Computed values

When ordered In₀.₁₂₅Ga₀.₈₇₅Sb (No. 216) (calculated at 300 K) is calculated with r2SCAN+rVV10, the κL is 21 W m-1 K-1, the isotope-pure lattice thermal conductivity (LTC) is 21 W m-1 K-1, the lattice thermal conductivity of a polycrystal with 100 nm grains is 7.0 W m-1 K-1, the lattice thermal diffusivity αL is 15 mm²/s, the volumetric specific heat at constant volume is 1.35 MJ/(m³ K) and the heat-capacity-weighted anharmonic linewidth-to-frequency ratio in percent is 0.53. In the lab, In0.125Ga0.875Sb (alloy, F-43m) shows a thermal conductivity of 0.08 W/(cm K) (polycrystal, 300 K). When Cd₂HgAsI₃ (No. 6) is calculated with GGA-PBEsol, the bulk elastic modulus is 15 GPa. We ran r2SCAN+rVV10 on a dilute V solute in ordered InSb₀.₁₂₅As₀.₈₇₅ (No. 216) (remark: it replaces In) and found that its solution energy referenced to the solute chemical potential at saturation is 1.25 eV, its volume change of the host lattice is -11.8 Å³ per solute atom and its magnetic moment m of the solute is 1.8 μ_B. When La₃Pd₂Cu₉ (No. 71) is calculated with r²SCAN, the hyperbolic bandwidth is 0.00 eV and the average interband dielectric loss factor ε″ over the 800–2500 nm band is 43.